Calculated properties

MgZrAu2Zn2 in P-3m1 by DFT-r2SCAN -> energy above the convex hull 20 meV atom⁻¹, atomization energy per atom 3.33 eV atom⁻¹, DOS(EF) 0.50 per eV per atom, bare electronic specific heat coefficient γ 7.08 mJ/(mol K²), density ρ 10.08 g/cm³, E_form (SOC) -0.491 eV atom⁻¹
tetragonal Ni8 Ru1 in I4/mmm, tetragonal by PBEsol+DMFT -> Sommerfeld coefficient γ 86.652 mJ/(mol K²)
cubic Ba2 Bi1 O6 Te1 in Fm-3m, cubic by DFT-r2SCAN -> energy above the convex hull 109 meV atom⁻¹, atomization energy per atom 4.56 eV atom⁻¹, DOS(EF) 0.17 per eV per atom, bare electronic specific heat coefficient γ 4.0 mJ/(mol K²), density ρ 7.19 g/cm³, E_form (SOC) -1.942 eV atom⁻¹
tetragonal Cr2 Ho1 Si2 in I4/mmm, tetragonal by DFT-r2SCAN -> vibrational entropy S_vib at T = 50 K 9.0 J/(mol K), vibrational entropy S_vib at T = 100 K 36.5 J/(mol K), vibrational entropy S_vib at T = 200 K 91.5 J/(mol K), vibrational entropy S_vib at T = 298 K 133.5 J/(mol K), vibrational entropy S_vib at T = 600 K 215.0 J/(mol K), vibrational entropy S_vib at T = 1000 K 277.5 J/(mol K)
monoclinic Ge1 O4 Sr2 in P21/c, monoclinic by DFT-r2SCAN -> heat capacity Cv at 50 K 31.5 J/(mol K), heat capacity Cv at 100 K 74.9 J/(mol K), heat capacity Cv at 200 K 119.0 J/(mol K), heat capacity Cv at 298 K 140.0 J/(mol K), heat capacity Cv at 600 K 163.1 J/(mol K), heat capacity Cv at 1000 K 170.1 J/(mol K)
orthorhombic C2 Mg1 N2 Si3 in Pmn21, orthorhombic by r2SCAN, harmonic -> r2SCAN first phonon gap ω_top/ω_bottom (no gap = 1) 1.01, zero-point energy (r2SCAN) 104.4 meV atom⁻¹, r2SCAN vibrational entropy at 298 K 76.8 J/(mol K)
cubic C1 Co3 Sc1 in Pm-3m, cubic by DFT-r2SCAN -> min. optical phonon freq. at Γ (imag. as negative) 154.8 cm⁻¹, linear CTE α_avg (300 K) 7.756 10⁻⁶/K, macroscopic Grüneisen parameter at 300 K 1.659, Cp at 300 K 106.55 J/(mol K), S_298.15 116.80 J/(mol K)
Cu9Ga2Al in P4/mmm by DFT-r2SCAN -> energy above the convex hull 9 meV atom⁻¹, atomization energy per atom 3.82 eV atom⁻¹, DOS(EF) 0.29 per eV per atom, bare electronic specific heat coefficient γ 8.3 mJ/(mol K²), density ρ 8.44 g/cm³
FeGaIrO6 in P-31c by r2SCAN+U -> heat capacity Cv at 50 K 18.9 J/(mol K), heat capacity Cv at 100 K 59.4 J/(mol K), heat capacity Cv at 200 K 127.8 J/(mol K), heat capacity Cv at 298 K 166.5 J/(mol K), heat capacity Cv at 600 K 207.0 J/(mol K), heat capacity Cv at 1000 K 217.8 J/(mol K)
rhombohedral Mo2 O3 in R-3c, rhombohedral, uniaxially strained by +1% along [11-20] by PBEsol+DMFT -> Sommerfeld coefficient γ 1.175 mJ/(mol K²)
monoclinic Co3 O6 Y1 in C2/m, monoclinic by r2SCAN+U -> heat capacity Cv at 50 K 13 J/(mol K), heat capacity Cv at 100 K 46 J/(mol K), heat capacity Cv at 200 K 121 J/(mol K), heat capacity Cv at 298 K 172 J/(mol K), heat capacity Cv at 600 K 225 J/(mol K), heat capacity Cv at 1000 K 240 J/(mol K)
Ru4Cu3NiP4 in P-43m by PBEsol+DMFT -> Sommerfeld coefficient γ 14.44 mJ/(mol K²)
orthorhombic Os1 Pa2 Si2 in Immm, orthorhombic by DFT-r2SCAN -> energy above the convex hull 0.0 meV atom⁻¹, atomization energy per atom 6.70 eV atom⁻¹, DOS(EF) 1.03 per eV per atom, bare electronic specific heat coefficient γ 12.15 mJ/(mol K²), density ρ 12.5 g/cm³, E_form (SOC) -0.698 eV atom⁻¹
beta-PtO2 in Pnnm by PET-OMAD-S (machine-learned potential) -> linear CTE α_avg (300 K) 5.924 10⁻⁶/K, macroscopic Grüneisen parameter at 300 K 1.379, Cp at 300 K 54.00 J/(mol K), S_298.15 49.65 J/(mol K)
cubic Ca1 Lu2 O4 in Fd-3m, cubic by DFT-r2SCAN -> heat capacity Cv at 50 K 24.5 J/(mol K), heat capacity Cv at 100 K 61.6 J/(mol K), heat capacity Cv at 200 K 116.9 J/(mol K), heat capacity Cv at 298 K 142.8 J/(mol K), heat capacity Cv at 600 K 165.2 J/(mol K), heat capacity Cv at 1000 K 171.5 J/(mol K)
monoclinic Ge4 La2 V3 in P21/c, monoclinic by DFT-r2SCAN -> energy above the convex hull 104 meV atom⁻¹, atomization energy per atom 4.71 eV atom⁻¹, DOS(EF) 0.55 per eV per atom, bare electronic specific heat coefficient γ 11.70 mJ/(mol K²), density ρ 6.76 g/cm³